- zirconium oxide Zr$_{3}$O (No. 155): DFT-r2SCAN highest phonon energy ħω_max 54 meV